We ran a learned potential, quasi-harmonic to first order, at constant pressure, on a structure that the potential relaxed and DFT didn't on VBO4 (I41/amd) and found that its heat capacity at constant pressure at 300 K by a learned potential is 88.2 J/(mol K).
When Li4PdHg2Cd (I4/mmm) is calculated with a learned potential, quasi-harmonic to first order, at constant pressure, on a structure that the potential relaxed and DFT didn't, the heat capacity at constant pressure at 300 K by a learned potential is 193.6 J/(mol K).